Sr2CuO3 (distrontium cuprate) (space group Immm, orthorhombic) by DFT-r2SCAN => longest center-to-vertex distance in the Sr coordination polyhedron 2.639 Å